Computed values

B3 beryllium selenide
functional: the RPA on a second structure type (on r2SCAN's orbitals)
relative energy of the rock-salt form by the RPA: 607 meV per atom